[r²SCAN] Cu2GdPrO2S2 in P4mm: volume of the conventional unit cell = 128.4 Å³, number of formula units Z = 1
[r²SCAN] SnPb5Si2 in I-4: volume of the conventional unit cell = 555.5 Å³, number of atoms in the cell = 16
[GGA-PBE] Ag2Hg intermetallic in P63/mmc: cell volume V (Z = 2) = 118.1 Å³
[GGA-PBEsol] magnesium indium aluminum oxide MgInAlO4 in R3m: unit cell volume (hexagonal axes, Z = 3) = 235.2 Å³
[HSEsol] Ag15Ba16Sb15PH in Cm: volume of the conventional unit cell (96 atoms) = 2902 Å³
[MACE-MPA-0 (machine-learned potential)] NaMg14Ta intermetallic in P-6m2: cell volume V = 359.5 Å³, number of formula units Z = 1
[r²SCAN] SrPdZnGa intermetallic in Cm: volume of the unit cell (Z = 2) = 182.3 Å³
[HSE] olivine FeLiPO4: volume of the conventional unit cell (28 atoms) = 291.2 Å³
[EAM (force field)] L10 NiPt in P4/mmm: unit-cell volume = 25.22 Å³, number of formula units Z = 1
[PET-OMat-S (machine-learned potential)] yttrium iron telluride YFeTe3 in Pm-3m: unit cell volume = 137.4 Å³, number of atoms in the cell = 5, volume per atom = 27.49 Å³
[r²SCAN] TiO2H in R3m: unit-cell volume (hexagonal axes, 12 atoms) = 113.3 Å³
[MS-PBEl] HfPd intermetallic in P4/nmm: unit cell volume (Z = 2) = 71.78 Å³
[MACE-MPA-0 (machine-learned potential)] Mg5CdO6 in Cmmm: unit-cell volume = 251.5 Å³, number of formula units Z = 2
[LAK] SrBaN6Cl2 in Pm: cell volume (10 atoms) = 184.5 Å³
[r²SCAN] thulium telluride Tm2Te3 in Fddd: volume of the conventional unit cell (80 atoms) = 2703 Å³
[HSE] indium aluminum arsenide InAl3As4 in Pmm2: volume of the unit cell = 192.8 Å³, number of formula units Z = 1
[SevenNet-l3i5 (machine-learned potential)] bunsenite (NiO): unit cell volume (Z = 4) = 75.33 Å³
[GGA-PBE] magnesium zinc sulfide MgZn3S4 in Cm: volume of the conventional unit cell = 334.9 Å³, number of formula units Z = 2
[GGA-PBEsol] Ca2Ba2As2O in I4/mmm: unit cell volume (Z = 2) = 365.0 Å³
[r²SCAN] lisitsynite (KBSi2O6): cell volume (Z = 4) = 489.5 Å³
[Stillinger-Weber (force field)] ZnHg4CdSe3Te3 in Cm: unit cell volume = 716.4 Å³, number of atoms in the cell = 24
[GGA-PBEsol] In4Si3GeO14 in R-3m: unit cell volume (hexagonal axes) = 650.5 Å³, number of formula units Z = 3, volume per atom = 9.857 Å³
[GGA-PBEsol] PdSiSe in Pca21: conventional cell volume (12 atoms) = 208.3 Å³
[HSE] Ge5S4Se in R-3m: volume of the unit cell (hexagonal axes) = 607.3 Å³, number of atoms in the cell = 30
[PET-MAD-S 1.6 (machine-learned potential)] KLaAs in Imm2: cell volume V = 369.6 Å³, number of formula units Z = 4, volume per atom = 30.80 Å³
[HSE] lanthanum yttrium sulfide La3YS6 in P3m1: unit-cell volume = 257.8 Å³, number of formula units Z = 1, volume per atom = 25.78 Å³
[GGA-PBE] Os3Al3Si4 in Im-3m: unit cell volume = 642.0 Å³, number of atoms in the cell = 40
[GGA-PBE] GeSb2S2Te2 in I-4m2: volume of the unit cell (Z = 2) = 380.5 Å³
[SCC-DFTB (tight binding)] hexagonal diamond Si in P63/mmc: conventional cell volume = 81.47 Å³, number of atoms in the cell = 4
[rigid-ion Morse (force field)] SnGeO4 in I41md: cell volume V = 256.5 Å³, number of atoms in the cell = 24
[r²SCAN] Zr6RuIn intermetallic in R-3: conventional cell volume (hexagonal axes) = 519.1 Å³, number of formula units Z = 3
[r²SCAN+rVV10] Bi4TeS5 in C2/m: unit cell volume = 591.8 Å³, number of formula units Z = 2